## HfPb2 (space group Cmcm, #63)
GGA-PBEsol results
cell volume per atom: 24 Å^3/atom